Simulation summary

orthorhombic NiTa2TiSi4 in Pmm2 / r2SCAN meta-GGA (remark: doubtful: it relaxed to a cell whose proportions differ from the given one's by over 8%) / conventional cell volume 115.4 Å³ / number of formula units Z 1 / volume per atom 14.42 Å³
cubic InNiPdTi in F-43m / r2SCAN meta-GGA / unit cell volume 244.3 Å³ / number of formula units Z 4 / volume per atom 15.27 Å³
orthorhombic Au2Rh6Hf in Immm / DFT (PBEsol) / volume of the unit cell (Z = 2) 270.1 Å³ / volume per atom 15.00 Å³
monoclinic Sn2Mg2SiO8 in C2/m / r2SCAN meta-GGA / unit cell volume 293.7 Å³ / number of atoms in the cell 26 / volume per atom 11.30 Å³